cubic ZrO2(110) contacted by tetragonal Pt2Si(101) by r²SCAN+rVV10 with HSE06 band edges (remark: this method failed a lab check: a barrier's change between two metals on one substrate) => electron barrier height 2.21 eV, hole barrier height 2.79 eV
Y3Cu5 [Cmcm] by DFT-r2SCAN => interband imaginary permittivity ε″ at 3 eV 9.0, interband imaginary permittivity ε″ at 5 eV 5.3
TiNb2C2 [Immm] by HISS+SOC => calculated band-gap energy 0.00 eV
ordered Sn0.875Ge0.125O2 [Immm], germanium-site vacancy by r²SCAN with HSE06 band edges => number of unpaired spins in charge state +4 0.00, number of unpaired spins in charge state +3 1, number of unpaired spins in charge state +2 0.00, number of unpaired spins in charge state +1 1, number of unpaired spins in charge state 0 0.00, number of unpaired spins in charge state -3 1
SnS2 [R-3m] by r²SCAN+D3(BJ) => average volume per atom 23.0 Å^3/atom
CuTaTe3 [Pnma] by r²SCAN+rVV10 => Cu 3d partial density of states at the Fermi level per eV per Cu atom 0.036, Ta 5d partial density of states at the Fermi level per eV per Ta atom 0.28, Te 5s partial density of states at the Fermi level per eV per Te atom 0.003, Te 5p partial density of states at the Fermi level per eV per Te atom 0.10
AcPt3Zn2 [P6/mmm] by DFT-r2SCAN => closest Pt–Zn contact distance 2.58 angstrom, closest Ac–Zn contact distance 3.26 angstrom
Y3O2N [Pnma] by DFT-r2SCAN => average volume per atom 14.0 Å^3/atom
TlRu(SO4)2 [C2/m] by DFT-r2SCAN => n-type DOS effective mass 16 m_e, effective conduction band density of states (300 K) 1.5e+21 cm⁻³, energy offset of the next same-spin conduction band 1.16 eV, m_h 8.6 m_e, m*_DOS,h 8.0 m_e, hole effective density of states (Nv) at 300 K 5.7e+20 cm⁻³
Rb2MnTeO6 [P-31c] by r²SCAN+U => mean combined spin moment of each Mn atom and the polarization it induces 3 μB
LaCuAl6 [P4/mmm] by DFT-r2SCAN => interband imaginary permittivity ε″ at 0.5 eV 83, interband imaginary permittivity ε″ at 0.75 eV 47, interband imaginary permittivity ε″ at 1 eV 32, interband imaginary permittivity ε″ at 1.25 eV 34, interband imaginary permittivity ε″ at 1.5 eV 30, interband imaginary permittivity ε″ at 2 eV 27
RbCd(NO2)3 [R3] by DFT-r2SCAN => elastic constant C15 -0.4 GPa
NdNiGa4 [Cmcm] by DFT-r2SCAN => width of the hyperbolic frequency range 0.00 eV, average interband ε₂ between 800 and 2500 nm 47
Yb7Ni4Sn13 [P4/m] by DFT-r2SCAN => average volume per atom 23.3 Å^3/atom
TaPt5Zn4 [P4/mmm] by DFT-r2SCAN => DOS at E_F with SOC 0.30 per eV per atom, atomization energy per atom with SOC 4.53 eV per atom
Mg2Ti2Au2AgZn [P-4m2] by DFT-PBEsol => resistivity ρ at 300 K 26.6 μΩ·cm